According to HSE06 hybrid DFT, ordered Hf0.5Ti0.5Ag (#99) has a unit cell volume (4 atoms) of 73.00 Å³ and a volume per atom of 18.25 Å³.